First-principles data

DFT (PBE) gives KLiTa2O6 (R3m, rhombohedral) a cell volume V (hexagonal axes) of 387.3 Å³ and a number of formula units Z of 3.

DFT (PBEsol) gives NbMo3 (Pm-3m, cubic) a conventional cell volume (Z = 1) of 64.60 Å³.

DFT (PBE) gives SnGeO2Te2 (Cmmm, orthorhombic) a unit cell volume of 259.1 Å³ and a number of formula units Z of 2.

HSEsol gives chalcopyrite CuGaSe2 (I-42d) a unit cell volume of 341.6 Å³, a number of formula units Z of 4 and a volume per atom of 21.35 Å³.

rev-vdW-DF2 predicts that GeSe (Imm2) has a unit cell volume of 92.16 Å³, a number of atoms in the cell of 4 and a volume per atom of 23.04 Å³.

r²SCAN+U+rVV10 gives AgVNO5 (P21/c, monoclinic) a conventional cell volume (32 atoms) of 430.1 Å³.

SevenNet-0 (machine-learned potential) gives PdAuSn (F-43m, cubic) a cell volume (12 atoms) of 259.8 Å³.

DFT-LDA predicts that YIn3 (I4/mmm, tetragonal) has a unit cell volume of 186.7 Å³ and a number of formula units Z of 2.